Q: What does CAM-B3LYP give for LiSe (space group P63/mmc)?
A: The calculated smallest direct gap is 3.962 eV.

Q: What does MACE-MPA-0+D3(BJ) (machine-learned potential) give for Hf1 Ni2 Si2 Ti1 (space group R3m, #160)?
A: The elastic modulus C44 is 74.97 GPa, the isotropic Poisson ratio (VRH) is 0.298, the longitudinal wave speed cL in a polycrystal is 6.037 km/s, the S-wave velocity of the polycrystalline material is 3.235 km/s and the θD from elastic constants is 438.6 K.

Q: What does SevenNet-0 (machine-learned potential) give for Mn4Fe2Si3Ge3 (space group Imm2)?
A: The S-wave velocity of the polycrystalline material is 2.679 km/s and the θD from elastic constants is 370.9 K.

Q: What does r2SCAN+U give for F4 Mg1 Ni1 (space group I41md, #109)?
A: The average on-site harmonic force constant for magnesium is 194 N/m, the average on-site harmonic force constant for nickel is 242 N/m and the average on-site harmonic force constant for fluorine is 131 N/m.